| Crystal | Symmetry | Case | Functional | Remark | Result |
|---|---|---|---|---|---|
| orthorhombic Ta$_{2}$BBi | Cmcm | gap: HSE06 | Meep, on r2SCAN | - | mask-induced best-focus difference between two pitches 7.0 nm; dense L/S contrast of the mask 94.1 % |
| tetragonal MnRh$_{4}$In$_{3}$ | P4/mmm | gap: HSE06 | an index that was given by hand | with an index that was given by hand | mask-induced best-focus difference between two pitches 14.2 nm; film thickness required to reach an optical density of 3 at 193 nm 75 nm; dense L/S contrast of the mask 94.2 %; real part of the film's complex refractive index at 193 nm 0.96; Im(ñ) of the film at 193 nm 1.51 |